Computed values

formula	space group	theory	remark	net magnetic moment μ [Bohr magnetons per atom]
BaHgIn	Pnma	r2SCAN	-	0.00
MoSiO4	C2/m	r2SCAN	-	0.00
YTiO3F	C2/m	r2SCAN	-	0.00
Tl3NbO4	P63	r2SCAN	-	0.00
titanium oxyfluoride	P1	r2SCAN	-	0.00
PtRhO4	P21/c	r2SCAN	the magnetic order is undecided	0.17
Mg2Zr2S5	P-3m1	r2SCAN	-	0.00
TmRh6As4	P-6m2	r2SCAN	4f moments left out	0.00